DFT results

[r²SCAN] Co3VSe2S2 (Cmm2): 44 component of the elastic stiffness tensor in Voigt notation = 19.6 GPa, 55 component of the elastic stiffness tensor in Voigt notation = 14.5 GPa, 66 component of the elastic stiffness tensor in Voigt notation = 31.4 GPa
[r²SCAN] Pt₅AlSb (P4/mmm, tetragonal): 11 component of the elastic stiffness tensor in Voigt notation = 273 GPa, 12 component of the elastic stiffness tensor in Voigt notation = 162 GPa, 13 component of the elastic stiffness tensor in Voigt notation = 172 GPa, 33 component of the elastic stiffness tensor in Voigt notation = 282 GPa, 44 component of the elastic stiffness tensor in Voigt notation = 89.2 GPa, 66 component of the elastic stiffness tensor in Voigt notation = 104 GPa
[r²SCAN] Ag2InBS4 (I-4): 16 component of the elastic stiffness tensor in Voigt notation = 0.5 GPa
[r2SCAN+rVV10] C₁₃H₁₁CuN₃O₅S (P1, triclinic): 11 component of the elastic stiffness tensor in Voigt notation = 15.2 GPa, 12 component of the elastic stiffness tensor in Voigt notation = 10.8 GPa, 13 component of the elastic stiffness tensor in Voigt notation = 6.2 GPa, 22 component of the elastic stiffness tensor in Voigt notation = 20.7 GPa, 23 component of the elastic stiffness tensor in Voigt notation = 10.8 GPa, 33 component of the elastic stiffness tensor in Voigt notation = 29.8 GPa
[r2SCAN+rVV10] (ClF₂)(AsF₆) (C2/c, monoclinic): 44 component of the elastic stiffness tensor in Voigt notation = 8.6 GPa, 55 component of the elastic stiffness tensor in Voigt notation = 13.2 GPa, 66 component of the elastic stiffness tensor in Voigt notation = 3.0 GPa, 15 component of the elastic stiffness tensor in Voigt notation = 2.0 GPa, 25 component of the elastic stiffness tensor in Voigt notation = 2.1 GPa, 35 component of the elastic stiffness tensor in Voigt notation = 1.9 GPa
[r²SCAN] Au₇P₁₀I (P6̄2m, hexagonal): 11 component of the elastic stiffness tensor in Voigt notation = 145 GPa, 12 component of the elastic stiffness tensor in Voigt notation = 46.3 GPa, 13 component of the elastic stiffness tensor in Voigt notation = 38.9 GPa, 33 component of the elastic stiffness tensor in Voigt notation = 288 GPa, 44 component of the elastic stiffness tensor in Voigt notation = 19.7 GPa
[r²SCAN] Ti3CPN (P-3m1): 11 component of the elastic stiffness tensor in Voigt notation = 389 GPa, 12 component of the elastic stiffness tensor in Voigt notation = 105 GPa, 13 component of the elastic stiffness tensor in Voigt notation = 151 GPa, 33 component of the elastic stiffness tensor in Voigt notation = 405 GPa, 44 component of the elastic stiffness tensor in Voigt notation = 185 GPa, 14 component of the elastic stiffness tensor in Voigt notation = -0.3 GPa
[r2SCAN+rVV10 and r2SCAN] ordered Mg₀.₅Cd₀.₅Se (Cm, monoclinic): 44 component of the elastic stiffness tensor in Voigt notation = 20.6 GPa, 55 component of the elastic stiffness tensor in Voigt notation = 16.7 GPa, 66 component of the elastic stiffness tensor in Voigt notation = 11.5 GPa, 15 component of the elastic stiffness tensor in Voigt notation = 2.5 GPa, 25 component of the elastic stiffness tensor in Voigt notation = 5.5 GPa, 35 component of the elastic stiffness tensor in Voigt notation = -8.4 GPa
[r²SCAN] Sc₂Ni₂Al (C2/c, monoclinic): 46 component of the elastic stiffness tensor in Voigt notation = 1.4 GPa
[r²SCAN] LaGeSi (Imma, orthorhombic): 44 component of the elastic stiffness tensor in Voigt notation = 18.1 GPa, 55 component of the elastic stiffness tensor in Voigt notation = 36.5 GPa, 66 component of the elastic stiffness tensor in Voigt notation = 37.5 GPa
[r²SCAN] CuRu₂(P₂O₇)₂ (P1̄, triclinic): 24 component of the elastic stiffness tensor in Voigt notation = 28.2 GPa, 25 component of the elastic stiffness tensor in Voigt notation = 25.6 GPa, 26 component of the elastic stiffness tensor in Voigt notation = -11.3 GPa, 34 component of the elastic stiffness tensor in Voigt notation = 5.7 GPa, 35 component of the elastic stiffness tensor in Voigt notation = -5.6 GPa, 36 component of the elastic stiffness tensor in Voigt notation = -26.6 GPa
[r²SCAN] Ba₂SrAl₂Sn₂ (Immm, orthorhombic): 11 component of the elastic stiffness tensor in Voigt notation = 84.1 GPa, 12 component of the elastic stiffness tensor in Voigt notation = 15.1 GPa, 13 component of the elastic stiffness tensor in Voigt notation = 18.6 GPa, 22 component of the elastic stiffness tensor in Voigt notation = 55.8 GPa, 23 component of the elastic stiffness tensor in Voigt notation = 17.2 GPa, 33 component of the elastic stiffness tensor in Voigt notation = 63.3 GPa
[r2SCAN+U] Sr5Fe4WO15 (C2/m): 44 component of the elastic stiffness tensor in Voigt notation = 62.9 GPa, 55 component of the elastic stiffness tensor in Voigt notation = 93.2 GPa, 66 component of the elastic stiffness tensor in Voigt notation = 96.2 GPa, 15 component of the elastic stiffness tensor in Voigt notation = 13.8 GPa, 25 component of the elastic stiffness tensor in Voigt notation = -8.4 GPa, 35 component of the elastic stiffness tensor in Voigt notation = -5.1 GPa
[r2SCAN+rVV10] Mn₂PdTe₆ (P3̄1m, trigonal): 11 component of the elastic stiffness tensor in Voigt notation = 86.0 GPa, 12 component of the elastic stiffness tensor in Voigt notation = 31.2 GPa, 13 component of the elastic stiffness tensor in Voigt notation = 27.4 GPa, 33 component of the elastic stiffness tensor in Voigt notation = 44.8 GPa, 44 component of the elastic stiffness tensor in Voigt notation = 13.2 GPa, 15 component of the elastic stiffness tensor in Voigt notation = 7.3 GPa
[r2SCAN+rVV10] BaSrAsI (R3m, rhombohedral): 11 component of the elastic stiffness tensor in Voigt notation = 55.9 GPa, 12 component of the elastic stiffness tensor in Voigt notation = 16.5 GPa, 13 component of the elastic stiffness tensor in Voigt notation = 19.2 GPa, 33 component of the elastic stiffness tensor in Voigt notation = 43.0 GPa, 44 component of the elastic stiffness tensor in Voigt notation = 19.2 GPa, 14 component of the elastic stiffness tensor in Voigt notation = 6.3 GPa
[r2SCAN+rVV10] La₄SnSbTe₂ (P2/m, monoclinic): 46 component of the elastic stiffness tensor in Voigt notation = 20.3 GPa